LDA run on delafossite cuprous ferrite (remark: the same as without the splitting, since it is a metal in LDA) finished: highest phonon at Γ with LO-TO splitting = 705 cm⁻¹